With r2SCAN, we obtain for Pb3SnTe4 [C2/m, monoclinic] a cell volume V (16 atoms) of 548.1 Å³.
Calculations on In3AlP3Sb [Pmm2, orthorhombic] with PET-OMat-S (machine-learned potential) yield a cell volume V of 217.6 Å³ and a number of formula units Z of 1.
With r2SCAN, we obtain for Li3TbEr2Se6 [C2/m, monoclinic] a cell volume V of 548.9 Å³, a number of atoms in the cell of 24 and a volume per atom of 22.87 Å³.
With PBEsol, we obtain for LaPt2CdIn [I-4m2, tetragonal] a cell volume V of 216.8 Å³ and a number of formula units Z of 2.
With r2SCAN, we obtain for Co4GeB [Pnma, orthorhombic] a cell volume V of 246.5 Å³ and a number of atoms in the cell of 24.
Calculations on Mo2Te3S [P-6m2] with r²SCAN+rVV10 yield a cell volume V of 282.2 Å³ and a number of atoms in the cell of 12.
With r2SCAN, we obtain for Cr2Ni2C [R-3m, rhombohedral] a cell volume V (hexagonal axes) of 152.1 Å³ and a number of formula units Z of 3.
With PET-OMAD-S (machine-learned potential), we obtain for TaNb2AsSb2 [Imm2, orthorhombic] a cell volume V (24 atoms) of 470.6 Å³.
With PET-OMAD-S (machine-learned potential), we obtain for Ag2SiSe3 [Cmc21, orthorhombic] a cell volume V (24 atoms) of 573.8 Å³ and a volume per atom of 23.91 Å³.
Calculations on Mg3Pd5Ti3O19 [P-1] with r²SCAN+U yield a cell volume V of 624.6 Å³ and a number of formula units Z of 2.
With r²SCAN+D4, we obtain for PCl4 [Cm, monoclinic] a cell volume V (Z = 4) of 556.6 Å³.
Calculations on yttrium disilicate [P43212, tetragonal] with TM yield a cell volume V (Z = 4) of 536.3 Å³ and a volume per atom of 12.19 Å³.